Simulation summary

- Pnma SrZrO3(010) on Pnma SrSnO3(010): r²SCAN+rVV10 work of separation 3.17 J/m², shortest distance across 2.05 Å, interface dipole -1.97 eV